1. InZnSc2 in P4/mmm: HSE unit-cell volume 82.10 Å³, number of formula units Z 1, volume per atom 20.52 Å³
2. Hg3Na4O4 in P4/mmm: r2SCAN+rVV10 unit-cell volume 179.1 Å³, number of atoms in the cell 11
3. K2Cd2OSe2 in C2/m: HSE unit-cell volume 362.0 Å³, number of atoms in the cell 14, volume per atom 25.86 Å³
4. SrBaC2O6 in P21/m: GGA-PBEsol unit-cell volume 286.4 Å³, number of formula units Z 2